{"formula": "WPt6Au", "sg": "P4/mmm", "xc": "DFT (r2SCAN)", "interband imaginary permittivity ε″ at 3 eV": 18, "interband imaginary permittivity ε″ at 5 eV": 6.8}
{"formula": "RbK2VO4", "sg": "I-42m", "xc": "DFT (r2SCAN)", "rubidium electric field gradient (Vzz) [×10²¹ V/m²]": -6.56, "(Vxx − Vyy)/Vzz at the Rb site": 0.00, "magnitude of the Rb quadrupole coupling constant [MHz]": 21.2, "maximum rubidium nuclear quadrupole resonance (NQR) frequency [MHz]": 10.6, "potassium electric field gradient (Vzz) [×10²¹ V/m²]": 5.38, "(Vxx − Vyy)/Vzz at the K site": 0.00}
{"formula": "MoO₂ (101̄) (P2₁/c) deposited on AlGaAs₂ (100) (P4̄m2) [zincblende (110)]", "xc": "r2SCAN+rVV10 with HSE06 band edges", "remark": "this method failed a lab check: a barrier's change between two metals on one substrate", "barrier height ΦBn [eV]": 1.32, "barrier height ΦBp [eV]": 0.43}
{"formula": "kesterite-type Cu₂NiGeS₄", "xc": "DFT (PBEsol)", "frequency of the lowest Γ-point optical mode (negative values denote imaginary frequencies) [cm-1]": 89.39}
{"formula": "niocalite (Ca₇NbSi₄O₁₇F)", "case": "V_F defect", "xc": "hybrid DFT (HSE06)", "(1+/0) CTL above the VBM [eV]": 4.60, "donor ionization energy (1+/0) [eV]": 0.99}
{"formula": "T′-La₄Ni₃O₈", "case": "600 K", "xc": "r2SCAN+U", "percentage ratio of third-order to harmonic forces under classical thermal sampling": 25, "percentage share of four-phonon interactions in the scattering of heat-conducting phonons": 15, "100 × κC/(κP + κC)": 21}
{"formula": "Mg14NiZn", "sg": "P-6m2", "xc": "DFT (r2SCAN)", "C_abs/V of a small sphere in water (400–700 nm) [μm²/μm³]": 5.8, "C_abs/V of a small sphere in water (700–1350 nm) [μm²/μm³]": 1.8}
{"formula": "ZnPdF₆", "sg": "R3̄", "xc": "BSE on r2SCAN", "X-ray linear dichroism (XLD) at the fluorine K edge [Mb]": 0.10, "Bethe-Salpeter exciton binding energy Eb of the first F 1s absorption peak [eV]": 3.2}
{"formula": "Na₂TlInBr₄", "sg": "P2/m", "case": "+1.5% uniaxial strain parallel to [100]", "xc": "DFT (LDA)", "elastic strain energy [meV atom⁻¹]": 0.313, "uniaxial stress (+ tensile, − compressive) [GPa]": 0.237}
{"formula": "K₄AmF₁₀", "sg": "C2/m", "xc": "DFT (r2SCAN)", "calculated minimum vertical gap between the valence and conduction bands [eV]": 1.03, "calculated electronic band gap Eg with SOC included [eV]": 0.97}
{"formula": "InSb3O6", "sg": "C2", "xc": "r2SCAN+rVV10", "shear modulus G [GPa]": 37, "elastic modulus [GPa]": 93}
{"formula": "C₄H₁₄MnN₈O₆ (121) surface", "sg": "P1̄", "case": "terminated by O over H", "xc": "r2SCAN+rVV10", "vertical relaxation of surface oxygen (negative towards the centre of the slab) [angstrom]": 0.17}